r2SCAN gives LaMgRu2Ge2 in P4mm a resistivity–mean free path product along the worst axis of 37.6 ×10⁻¹⁶ Ω m².

r2SCAN predicts that monoclinic Li4BiGaO6 in C2 has an electron effective mass along [010] of 0.57 m_e, an electron eff. mass (7° off the (100) normal) of 0.58 m_e and an electron effective mass in a direction tilted 7 degrees from the c axis of 0.82 m_e.

r2SCAN predicts that cubic CaYIrPd in F-43m has an interband ε2 at 3 eV of 6.9 and an interband ε2 at 5 eV of 8.7.

r2SCAN+rVV10 predicts that rhombohedral Rb3KTl4Cl8 in R-3m has a splitting of the top two valence bands of 0.00 eV.

r2SCAN+rVV10 with HSE06 band edges gives BiCuS2(001) covered by Sn(100) (remark: this method failed a lab check: a barrier's change between two metals on one substrate) an electron barrier height of -0.167 eV and a hole barrier height of 1.37 eV.

r2SCAN gives La2AuO4 in Cmce a fraction of daylight transmitted by a 10-nm-thick film of 82 %, a hyperbolic bandwidth of 1.14 eV and a mean imaginary part of the interband dielectric function from 800 to 2500 nm of 0.04.

rSCAN gives tetragonal SrZrO2S in P4mm a formation energy per atom of -3.17 eV/atom.

r2SCAN gives rhombohedral Zr2PS in R3m a Zr–P nearest-neighbor distance of 2.56 Å and a Zr–S nearest-neighbor distance of 2.70 Å.